Computed values

Sc2Zn16Ge (R3m) / r2SCAN / Vzz at the Ge nucleus -13.6 ×10²¹ V/m² / EFG asymmetry parameter η at the Ge site 0.00 / Ge quadrupolar coupling constant CQ (absolute value) 64.3 MHz / maximum germanium nuclear quadrupole resonance (NQR) frequency 10.7 MHz
chalcopyrite CdSnAs2 (I-42d) / SCAN / E_form -0.15 eV/atom; vs measured: formation enthalpy -60.7 kJ/mol